Calculations on La2Ni4CuSi3 [P-4m2, #115] with r²SCAN yield a formation energy relative to the convex hull of 30 meV/atom, an E_coh of 5.07 eV per atom, a Fermi-level density of states of 0.66 per eV per atom, a band-structure Sommerfeld coefficient γ_band of 15.5 mJ/(mol K²) and a mass per unit volume of 6.82 g/cm³.
Calculations on Ca3AuGe3 [C2/m] with r²SCAN yield a formation energy relative to the convex hull of 0.0 meV/atom, an E_coh of 3.82 eV per atom, a Fermi-level density of states of 0.23 per eV per atom, a band-structure Sommerfeld coefficient γ_band of 3.71 mJ/(mol K²), a mass per unit volume of 5.47 g/cm³ and a DFT+SOC formation energy of -0.780 eV per atom.
With r²SCAN, we obtain for Ca6O5F [C2/m] a formation energy relative to the convex hull of 113 meV/atom, an E_coh of 5.40 eV per atom, a Fermi-level density of states of 0.18 per eV per atom, a band-structure Sommerfeld coefficient γ_band of 5.0 mJ/(mol K²) and a mass per unit volume of 3.39 g/cm³.
Calculations on WNi2Pd6 [C2/m, #12] with r²SCAN yield a formation energy relative to the convex hull of 94 meV/atom, an E_coh of 4.65 eV per atom, a Fermi-level density of states of 0.88 per eV per atom, a band-structure Sommerfeld coefficient γ_band of 18.72 mJ/(mol K²), a mass per unit volume of 12.35 g/cm³ and a DFT+SOC formation energy of 0.008 eV per atom.